Simulation summary

According to DFT-r2SCAN, Ta2Pd9Ag in No. 123 has a formation energy of -0.39 eV atom⁻¹. According to DFT-r2SCAN, Ca2La2NiTi2N6 in No. 139 has a formation energy of -1.47 eV atom⁻¹.